Simulation summary

Task: estimate the DFT (PBEsol) result for Ti6In2C (space group P4/mmm, no. 123).
Answer: cell volume V (9 atoms) 143.5 Å³

Task: estimate the DFT (PBEsol) result for Nb2TiVO8 (space group Imm2).
Answer: cell volume V (24 atoms) 262.9 Å³

Q: What does SevenNet-0 (machine-learned potential) give for Ru3Co6Ni5 (space group P3m1)?
A: The cell volume V is 163.6 Å³ and the number of atoms in the cell is 14.

Task: estimate the rev-vdW-DF2 result for NdIr2 (space group Fd-3m, no. 227).
Answer: cell volume V (Z = 8) 447.4 Å³ and volume per atom 18.64 Å³

Task: estimate the r2SCAN meta-GGA result for Rh2Al3In3 (space group Pmc21).
Answer: cell volume V (16 atoms) 293.2 Å³ and volume per atom 18.33 Å³

Q: What does r2SCAN meta-GGA give for Zn2SnGeP4 (space group I-4, no. 82)?
A: The cell volume V is 339.7 Å³ and the number of formula units Z is 2.

Task: estimate the DFT (PBEsol) result for Zn2STe (space group P-4m2).
Answer: cell volume V 93.29 Å³, number of formula units Z 1 and volume per atom 23.32 Å³

Task: estimate the vdW-DF-cx result for Sn3Si (space group I-42d, no. 122).
Answer: cell volume V 401.7 Å³ and number of atoms in the cell 16

Task: estimate the r2SCAN+rVV10 result for Ca4MnTe5 (space group I-4).
Answer: cell volume V (Z = 2) 817.6 Å³ and volume per atom 40.88 Å³

Q: What does MACE-MPA-0 (machine-learned potential) give for zinc monoselenide (space group Fm-3m, no. 225)?
A: The cell volume V (8 atoms) is 153.9 Å³.

Q: What does rev-vdW-DF2 give for RbGaBr3 (space group Fm-3m, no. 225)?
A: The cell volume V is 1289 Å³, the number of atoms in the cell is 40 and the volume per atom is 32.22 Å³.

Q: What does r2SCAN meta-GGA give for Sr4As2O (space group I4mm)?
A: The cell volume V (Z = 2) is 384.3 Å³.

Q: What does DFT (PBEsol) give for MgCd2O3 (space group P3m1, no. 156)?
A: The cell volume V (6 atoms) is 87.84 Å³.

Task: estimate the DFT (PBEsol) result for Ba2CoNiTe4 (space group P4mm, no. 99).
Answer: cell volume V 223.0 Å³, number of atoms in the cell 8 and volume per atom 27.87 Å³

Q: What does DFT-LDA give for In2AlSb3 (space group I-4m2, no. 119)?
A: The cell volume V is 377.2 Å³, the number of atoms in the cell is 12 and the volume per atom is 31.43 Å³.

Task: estimate the rSCAN result for L12 Pd3Sn.
Answer: cell volume V 63.91 Å³ and number of formula units Z 1